First-principles data

- Pb4BiO4(PO4) in P-1: r²SCAN+rVV10 mean Pb Bader volume 23.3 Å³, mean Bi Bader volume 20.5 Å³, mean P Bader volume 2.8 Å³, mean O Bader volume 14.4 Å³
- YBi2O4Cl in P4/mmm: DFT (r2SCAN) mean Y Bader volume 12.0 Å³, mean Bi Bader volume 19.9 Å³, mean O Bader volume 13.4 Å³, mean Cl Bader volume 28.4 Å³
- Sc4Ru3Al in R-3m: DFT (r2SCAN) mean Sc Bader volume 10.4 Å³, mean Ru Bader volume 24.6 Å³, mean Al Bader volume 19.7 Å³
- MoRuRhPt in Pmmm: DFT (r2SCAN) mean Mo Bader volume 12.5 Å³, mean Ru Bader volume 14.2 Å³, mean Rh Bader volume 14.2 Å³, mean Pt Bader volume 16.6 Å³
- Sr2NiSbN in P4/mmm: DFT (r2SCAN) mean Sr Bader volume 19.1 Å³, mean Ni Bader volume 19.0 Å³, mean Sb Bader volume 41.6 Å³, mean N Bader volume 15.8 Å³
- Ra2HgF8 in Immm: DFT (r2SCAN) mean Ra Bader volume 25.9 Å³, mean Hg Bader volume 15.0 Å³, mean F Bader volume 14.2 Å³
- Al2SeO6 in Pnnm: DFT (r2SCAN) mean Al Bader volume 3.2 Å³, mean Se Bader volume 6.0 Å³, mean O Bader volume 12.0 Å³
- SrGe2As2 in P4_2mc: r²SCAN+rVV10 mean Sr Bader volume 20.7 Å³, mean Ge Bader volume 20.8 Å³, mean As Bader volume 31.4 Å³
- BaCu4TiO(PO4)4 in P4/nmm: r²SCAN+U mean Ba Bader volume 25.0 Å³, mean Cu Bader volume 10.8 Å³, mean Ti Bader volume 7.8 Å³, mean P Bader volume 2.7 Å³, mean O Bader volume 14.3 Å³
- Ti5TaIn2 in I4/mmm: DFT (r2SCAN) mean Ti Bader volume 13.6 Å³, mean Ta Bader volume 27.2 Å³, mean In Bader volume 25.4 Å³
- CaBiMnO5 in P2_1/c: r²SCAN+U mean Ca Bader volume 12.4 Å³, mean Bi Bader volume 21.2 Å³, mean Mn Bader volume 7.9 Å³, mean O Bader volume 16.8 Å³
- Y4CCl6 in Pbam: r²SCAN+rVV10 mean Y Bader volume 14.9 Å³, mean C Bader volume 21.3 Å³, mean Cl Bader volume 30.6 Å³
- Sr2CuTeS5 in Cmc2_1: DFT (r2SCAN) mean Sr Bader volume 18.5 Å³, mean Cu Bader volume 13.9 Å³, mean Te Bader volume 20.9 Å³, mean S Bader volume 27.7 Å³
- C13H10N2O4 in P-1: r²SCAN+rVV10 mean C Bader volume 10.2 Å³, mean H Bader volume 6.1 Å³, mean O Bader volume 15.5 Å³, mean N Bader volume 7.0 Å³
- ordered Cs0.5Rb0.5AgI2 in I222: r²SCAN+rVV10 mean Cs Bader volume 37.7 Å³, mean Rb Bader volume 30.0 Å³, mean Ag Bader volume 27.0 Å³, mean I Bader volume 50.3 Å³
- K2SrNpSe4 in P2/m: r²SCAN+rVV10 mean K Bader volume 21.9 Å³, mean Sr Bader volume 19.2 Å³, mean Np Bader volume 20.9 Å³, mean Se Bader volume 40.5 Å³